Computed values

r²SCAN with HSE06 band edges predicts that N(O) in monoclinic In2BaO4 [P2_1/c, no. 14] (site 4e at 0.46 0.6 0.19) has a (0/1−) charge transition level above the VBM of 1.60 eV and a (0/1−) charge transition level below the CBM of 1.11 eV.
r²SCAN+D3(BJ) gives rhombohedral Bi2Sr3Se6 [R-3m, no. 166] (-2.4% uniaxial strain along [1-100]) an effective mass of electrons of 0.29 m₀.
DFT-PBEsol predicts that hexagonal Cu2CeLaSi2 [P-6m2, no. 187] (2 + 2 superlattice) has a D(E) averaged from about 0.4 eV below to about 0.4 eV above E_F of 1.659 states/eV per atom, a spin polarisation in the vicinity of the Fermi level of 34.24 %, a Hill-averaged shear modulus G_H of 44.50 GPa, a Hill Young's modulus E_H of 114.9 GPa, a largest atomic spin magnetic moment of 0.476 Bohr magnetons and a Hill-averaged Poisson ratio of 0.291.
DFT (r2SCAN) predicts that hexagonal CuHf5Sb3 [P6_3/mcm, no. 193] has a real dielectric function ε_1(633 nm) of 5.1 and an imaginary relative permittivity (2nk) at 633 nm of 21.
DFT (r2SCAN) predicts that Co3RuAl4 [P4/mmm] has an ε_2 at 3 eV excluding the intraband (Drude) term of 9.6 and an ε_2 at 5 eV excluding the intraband (Drude) term of 7.5.
r²SCAN with HSE06 band edges predicts that Mg(Ga) in cubic NbGaBa2O6 [Fm-3m, no. 225] (in the growth that favours it most) has a defect formation energy at the valence band maximum (q = +1) of 1.66 eV and a defect formation energy at the valence band maximum (q = -1) of 2.18 eV.
DFT (r2SCAN) predicts that orthorhombic IrCoMg2As2 [Ibam, no. 72] has a V_zz(Mg) of -1.44 ×10²¹ V/m², an EFG asymmetry parameter η at the Mg site of 0.03, a Mg quadrupolar coupling magnitude of 6.95 MHz, a highest ν_NQR(Mg) of 2.09 MHz, a V_zz(Co) of -1.48 ×10²¹ V/m² and an EFG asymmetry parameter η at the Co site of 0.91.
DFT (r2SCAN) gives rhombohedral ZrPdF6 [R-3, no. 148] (at 3 GPa) a cell length a of 5.007 Å, a lattice constant c of 14.87 Å, a density ρ of 4.809 g/cc, an average distance from each atom to its closest neighbor of 2.030 Å, a shortest bond length from Zr to its first coordination sphere of 2.015 Å and a maximum first-shell Zr–neighbour separation r_max of 2.015 Å.